Ag5SbO4Se in P4/nmm
functional: SevenNet-l3i5 (machine-learned potential)
unit cell volume: 404.3 Å³
number of formula units Z: 2

C22H30O4S2Si2 in P-1
functional: r²SCAN+rVV10
conventional cell volume (Z = 1): 588.6 Å³

AuS2Cl in C2221
functional: r²SCAN+D3(BJ)
unit cell volume (16 atoms): 387.6 Å³
volume per atom: 24.22 Å³

Ge2SiC in P-4m2
functional: GFN1-xTB (tight binding)
cell volume V (4 atoms): 71.83 Å³

BaSrPt in C2/m
functional: r²SCAN+rVV10
unit-cell volume: 496.0 Å³
number of atoms in the cell: 12

LaZrZnCd in I4/mmm
functional: GGA-PBEsol
unit cell volume: 365.6 Å³
number of formula units Z: 4

TaV2MoSe6 in R3
functional: GGA-PBE
unit cell volume (hexagonal axes, 30 atoms): 598.7 Å³
volume per atom: 19.96 Å³

MoNiAl2 in P4mm
functional: r²SCAN
cell volume: 55.83 Å³
number of formula units Z: 1

BaAg2SiS4 in I-42m
functional: HSE06
cell volume V (Z = 2): 372.3 Å³
volume per atom: 23.27 Å³

In2Se5 in I4/m
functional: MS-PBEl
volume of the conventional unit cell: 417.8 Å³
number of atoms in the cell: 14
volume per atom: 29.84 Å³

Zr7TaC4 in P3m1
functional: r²SCAN
unit cell volume (12 atoms): 202.5 Å³

WInO4 in C2/m
functional: PET-OMat-S (machine-learned potential)
remark: doubtful: it relaxed to a cell whose proportions differ from the given one's by over 8%
cell volume (24 atoms): 304.4 Å³